crystal  symmetry  functional  ω_upper/ω_lower for the first phonon band gap (PBEsol, 1 if none)  ZPE (PBEsol) [meV/atom]  PBEsol vibrational entropy S_vib at 298 K [J/(mol K)]  harmonic Cv(298 K) from PBEsol [J/(mol K)]
Th₂SrN₂F₄  I4/mmm  PBEsol, harmonic  1  48.0  232.2  192.6